Simulation summary

formula	space group	system	functional	remark	result
barium ruthenium aluminum oxide Ba2RuAlO6	Fm-3m, No. 225	strained +3% in shear between [110] and [001]	r²SCAN+D3(BJ)-ATM	not the ground state	net spin moment 0.30 μB per atom
orthorhombic MnP	Pnma	-	r2SCAN meta-GGA	-	product of resistivity and electron mean free path along the least favourable axis 22.1 ×10⁻¹⁶ Ω m²
Ca2ZrTiGe2O10	P-1	at 600 K	r2SCAN meta-GGA	-	lattice thermal conductivity (κ_l) along [100] 2.0 W/m·K; b-direction phonon thermal conductivity k_ph 2.2 W/m·K; κ_L,c 2.0 W/m·K
Sc-Hf-Ag compound ScHfAg4	P4/mmm, No. 123	-	r2SCAN meta-GGA	-	Sc 3d PDOS at E_F (states/eV/Sc atom) 0.39; Hf 5d PDOS at E_F (states/eV/Hf atom) 0.65; Ag 4d PDOS at E_F (states/eV/Ag atom) 0.025
Y-Ir-Sn compound Y2IrSn6	Cmmm, No. 65	-	r2SCAN meta-GGA	-	V_zz(Y) 1.22 ×10²¹ V/m²; Y quadrupolar asymmetry parameter η_Q 0.46
praseodymium ruthenium boride PrRu4B4	I41/acd, No. 142	-	r2SCAN meta-GGA	-	average Bader volume of Pr 16.5 Å^3; average Bader volume of Ru 14.6 Å^3; average Bader volume of B 8.1 Å^3
C14H12O8S4	P-1, No. 2	-	HSE06 hybrid DFT	-	calculated band gap 1.58 eV
Ge/ZnxCd1−xSe (x = 0.9375) grown on GaAs(110)	-	-	HSE06+SOC	this method failed a lab check: barrier for electrons	conduction band offset (Zn0.9375Cd0.0625Se relative to Ge) 0.019 eV
AuPS2	Pm, No. 6	+2% biaxial strain in (100), no Poisson relaxation	HSE06+D3	-	⟨d_NN⟩ 2.113 Å; d_min(P–first shell) 1.997 Å; largest P–ligand distance in the first coordination shell 2.290 Å
As2Te2S	R-3m, No. 166	negative charge carriers (e⁻)	HSE06+SOC	-	S at carrier concentration 1e+18 cm⁻³ and T = 900 K -414 uV/K; S at carrier concentration 1e+19 cm⁻³ and T = 900 K -350 uV/K; S at carrier concentration 1e+20 cm⁻³ and T = 900 K -208 uV/K; S at carrier concentration 1e+21 cm⁻³ and T = 900 K -123 uV/K
rhodium bromide RhBr3	C2/m, No. 12	negative charge carriers (e⁻)	HSE06+SOC	-	maximum power factor divided by relaxation time at 300 K 18 ×10¹⁰ W/(m K² s); maximum power factor divided by relaxation time at 600 K 35 ×10¹⁰ W/(m K² s); maximum power factor divided by relaxation time at 900 K 40 ×10¹⁰ W/(m K² s)
ZrIr2Si2	I4/mmm	(001) surface	PET-MAD, on structures that it relaxed and DFT didn't	on (001), next to Si and Zr	activation energy for H2* dissociation (ML potential energies and geometries) 0.35 eV; E_TS for H2 dissociation (relaxed and evaluated with an ML potential) -0.22 eV; E_ads(dissociated H2, adjacent fragments, MLIP//MLIP) -0.77 eV
Cs2K3PuO6	C2/m	-	r²SCAN+U	-	atomic volume 20.9 Å^3/atom
TiWTc	Cmcm	(001) surface	r2SCAN meta-GGA	-	work function Φ 4.61 eV
Mn-Co-Ni compound MnCoNi14	Amm2, No. 38	-	r2SCAN meta-GGA	-	DOS at the Fermi level 1.03 per eV per atom
Fm-3m K2S(111) on I-42d AgGaTe2(110)	-	-	r²SCAN+rVV10	-	work of separation 0.281 J/m²; d_min (film–substrate) 2.63 Å; potential step due to the interface dipole -1.97 eV
copper indium chromium sulfide CuInCr4S8	R3m, No. 160	-	r2SCAN meta-GGA	-	d ln μ/d ln V of the magnetic moment μ 0.49; bulk modulus under hydrostatic loading 88.1 GPa
La4SbAsSe2	P2/m, No. 10	-	r²SCAN+rVV10	-	calculated band gap 0.00 eV
beta-PdH	-	-	r2SCAN meta-GGA	-	CIE 1976 lightness 77; a* (CIELAB colour) 2; colour coordinate b* 11; chroma C* 12
Cs2Rb3CuSb2	R-3m	-	r²SCAN+rVV10 shifted to the HSE06 gap	-	refractive index at 589 nm (E ⊥ c) 3.11; n (E ∥ c, λ = 589 nm) 3.95
Hf-Rh compound Hf2Rh	I4/mmm, No. 139	-	r2SCAN meta-GGA	-	σ_abs/V for a small spherical nanoparticle in water at λ = 400–700 nm 13 μm²/μm³; σ_abs/V for a small spherical nanoparticle in water at λ = 700–1350 nm 6.1 μm²/μm³
yttrium tungsten selenide Y6WSe12	R-3, No. 148	-	r²SCAN+rVV10	doubtful: it includes the strain energy of another functional's geometry	formation energy -1.68 eV per atom
I4/mcm CoSn2(110) on P-1 HfZrO4(110) [baddeleyite (110)]	-	-	r²SCAN+rVV10	this method failed a lab check: work of separation	work of separation 0.97 J/m²
SbSCl	P3m1, No. 156	-	PET-MAD-S 1.6+D3(BJ) (machine-learned potential)	-	lowest ω_opt(Γ) (< 0 if imaginary) 90.61 1/cm